ScZrAu<sub>6</sub> (Pmm2); r2SCAN meta-GGA; field gradient Vzz (Sc) 0.46 ×10²¹ V/m²; field gradient's asymmetry (Sc) 0.85; quadrupole coupling size (Sc) 2.42 MHz; highest NQR line (Sc) 0.479 MHz; field gradient Vzz (Zr) 0.62 ×10²¹ V/m²; field gradient's asymmetry (Zr) 0.75